Simulation summary

When CuAg2PO4 in P1, #1 (uniaxial [001] strain of +1.6%) is calculated with SevenNet-l3i5 (machine-learned potential), the total energy per atom referenced to zero strain is 0.360 meV atom⁻¹ and the σ (uniaxial, tension positive) is 0.463 GPa.
We ran rVV10 on α-arsenic telluride (ε_biax = +1% in the (001) plane) and found that its total energy per atom referenced to zero strain is 1.028 meV atom⁻¹ and its mean in-plane normal stress in the tension-positive convention is 0.533 GPa.
When Ca3SiO in Imma, #74 (uniaxial [100] strain of -1%) is calculated with DFT (PBEsol), the total energy per atom referenced to zero strain is 0.865 meV atom⁻¹ and the σ (uniaxial, tension positive) is -1.267 GPa.
We ran DFT (PBEsol) on AgCuBa2Sb2 in P-6m2, #187 (uniaxial [11-20] strain of -2%) and found that its total energy per atom referenced to zero strain is 3.323 meV atom⁻¹ and its σ (uniaxial, tension positive) is -1.726 GPa.
We ran DFT (PBEsol) on CdPb5Se3Te3 in P3m1, #156 (ε_biax = -3% in the (11-20) plane) and found that its total energy per atom referenced to zero strain is 14.60 meV atom⁻¹ and its mean in-plane normal stress in the tension-positive convention is -2.717 GPa.
When ordered NbAs0.5P0.5 in Cm, #8 (uniaxial [001] strain of +3%) is calculated with SevenNet-0 (machine-learned potential), the total energy per atom referenced to zero strain is 7.041 meV atom⁻¹ and the σ (uniaxial, tension positive) is 4.341 GPa.
We ran GAM on Hg3SSe2 in P3m1 (-2% uniaxial strain along [0001]) and found that its total energy per atom referenced to zero strain is 2.303 meV atom⁻¹ and its σ (uniaxial, tension positive) is -1.048 GPa.
When rock-salt MgSe in Fm-3m (-1% uniaxial strain along [111]) is calculated with PET-OMat-S (machine-learned potential), the total energy per atom referenced to zero strain is 0.691 meV atom⁻¹ and the σ (uniaxial, tension positive) is -1.048 GPa.
We ran DFT (PBEsol) on SnPb2MgS4 in P2/m, #10 (uniaxial [100] strain of -1.2%) and found that its total energy per atom referenced to zero strain is 0.642 meV atom⁻¹ and its σ (uniaxial, tension positive) is -0.738 GPa.
When SbInF6 in R-3, #148 (ε_biax = -0.75% in the (0001) plane) is calculated with SevenNet-0 (machine-learned potential) (remark: doubtful: it relaxed to a cell whose proportions differ from the given one's by over 8%), the total energy per atom referenced to zero strain is 0.068 meV atom⁻¹ and the mean in-plane normal stress in the tension-positive convention is -0.084 GPa.
When Zr3SSe5 in P3m1, #156 (ε_biax = +1% in the (0001) plane) is calculated with r²SCAN+D3(BJ), the total energy per atom referenced to zero strain is 2.221 meV atom⁻¹ and the mean in-plane normal stress in the tension-positive convention is 1.392 GPa.
When ordered Ga0.5Al0.5P in P3m1, #156 (applied [1-100]–[0001] shear of +3.6%) is calculated with r2SCAN meta-GGA, the total energy per atom referenced to zero strain is 3.603 meV atom⁻¹ and the shear component of the stress tensor is 1.569 GPa.
When InGaN2 in P-4m2 (-1% biaxial strain in the (100) plane) is calculated with GFN1-xTB (tight binding), the total energy per atom referenced to zero strain is 1.497 meV atom⁻¹ and the mean in-plane normal stress in the tension-positive convention is -1.641 GPa.
When Pd2Cu2InSn in I4mm (+1.6% biaxial strain in the (110) plane, other dimensions held) is calculated with PET-OMAD-S (machine-learned potential), the total energy per atom referenced to zero strain is 6.880 meV atom⁻¹ and the mean in-plane normal stress in the tension-positive convention is 3.982 GPa.
We ran DFT (PBEsol) on GaIn5Sb6 in C222, #21 (ε_biax = +3% in the (010) plane) and found that its total energy per atom referenced to zero strain is 10.25 meV atom⁻¹ and its mean in-plane normal stress in the tension-positive convention is 1.631 GPa.
When ordered MgSi0.25Ge0.75P0.5As1.5 in P1, #1 (uniaxial [001] strain of -1.5%) is calculated with PET-OMat-S (machine-learned potential), the total energy per atom referenced to zero strain is 1.295 meV atom⁻¹ and the σ (uniaxial, tension positive) is -1.111 GPa.